Simulation summary

V4CN3 (No. 25) / DFT (PBEsol) / unit cell volume 67.93 Å³ / number of formula units Z 1 / volume per atom 8.491 Å³
SrV2Si2O8 (No. 147) / PBE+U / unit cell volume (Z = 1) 199.5 Å³
V2PtS4Se2 (No. 156) / rVV10 / unit-cell volume 177.0 Å³ / number of formula units Z 1 / volume per atom 19.67 Å³
MoSi2N4 (R3m) / r2SCAN+rVV10 / volume of the conventional unit cell (hexagonal axes, Z = 3) 215.7 Å³
ordered Sb2S1.5Te1.5 (No. 12) / SevenNet-0+D3(BJ) (machine-learned potential) / cell volume V 564.8 Å³ / number of atoms in the cell 20
Ba2Ti13O22 (No. 9) / r2SCAN+U / unit cell volume 1712 Å³ / number of atoms in the cell 148
Ca2Cu4SnSb3 (No. 115) / DFT (r2SCAN) / unit cell volume 212.5 Å³ / number of formula units Z 1
Hg2SeTe (No. 156) / PBE+D3(BJ) / cell volume V 129.1 Å³ / number of formula units Z 1 / volume per atom 32.27 Å³
NiCoSi4 (No. 166) / DFT (PBE) / unit cell volume (hexagonal axes) 233.8 Å³ / number of formula units Z 3
MgIn2GeO6 (No. 187) / DFT (PBE) / cell volume V 122.9 Å³ / number of atoms in the cell 10
Li2UZrSe4 (R-3m) / DFT (r2SCAN) / unit cell volume (hexagonal axes) 525.8 Å³ / number of formula units Z 3
Sc2Pd3PtGa2 (No. 26) / DFT (r2SCAN) / volume of the unit cell 272.0 Å³ / number of atoms in the cell 16
CsSnBSe3 (No. 2) / r2SCAN+rVV10 / cell volume V (Z = 2) 376.9 Å³
MgPSe3 (No. 148) / MACE-MPA-0+D3(BJ) (machine-learned potential) / cell volume V (hexagonal axes) 717.1 Å³ / number of atoms in the cell 30
OsSbS (No. 14) / DFT (r2SCAN) / unit cell volume 223.9 Å³ / number of formula units Z 4
MnFePtNi5 (No. 38) / DFT (PBEsol) / conventional cell volume (16 atoms) 182.5 Å³
GaAl2Sb3 (Imm2) / r2SCAN+rVV10 / cell volume (12 atoms) 348.9 Å³
Ge9Sn (No. 82) / GFN1-xTB (tight binding) / unit cell volume 498.8 Å³ / number of formula units Z 2
BC8 Sn / DFT (PBE) / unit cell volume 541.6 Å³ / number of atoms in the cell 16 / volume per atom 33.85 Å³
YNbO3 (P1) / DFT (r2SCAN) / unit cell volume (Z = 12) 772.8 Å³
half-Heusler MnPtSn (F-43m) / r2SCAN+D4 / volume of the unit cell 236.9 Å³ / number of atoms in the cell 12
Yb3Zn11 (No. 71) / DFT (r2SCAN) / conventional cell volume (28 atoms) 488.0 Å³ / volume per atom 17.43 Å³
TaPt2 (No. 63) / MS-B86bl / volume of the conventional unit cell (12 atoms) 190.2 Å³
Cr3Te4 (C2/m) / DFT (r2SCAN) / unit-cell volume (Z = 2) 350.8 Å³
RuNiSi (F-43m) / rSCAN / unit cell volume 163.9 Å³ / number of formula units Z 4 / volume per atom 13.66 Å³
Li4Pd3PtO8 (No. 12) / DFT (r2SCAN) / cell volume (32 atoms) 328.3 Å³
Sn2WMoTe8 (No. 156) / rev-vdW-DF2 / cell volume V 332.6 Å³ / number of formula units Z 1
Cs2Pu3RuO12 (No. 2) / r2SCAN+U / conventional cell volume 324.2 Å³ / number of atoms in the cell 18 / volume per atom 18.01 Å³
Hg4Se2STe (No. 121) / PET-OMat-S (machine-learned potential) / conventional cell volume 499.8 Å³ / number of formula units Z 2 / volume per atom 31.24 Å³
Pr3Sn5 (No. 63) / DFT (r2SCAN) / conventional cell volume 909.8 Å³ / number of formula units Z 4 / volume per atom 28.43 Å³
RbTeS2 (No. 1) / hybrid DFT (HSE06) / volume of the unit cell 281.0 Å³ / number of formula units Z 2
Sc2WRh9 (No. 123) / DFT (r2SCAN) / volume of the conventional unit cell 174.7 Å³ / number of atoms in the cell 12 / volume per atom 14.56 Å³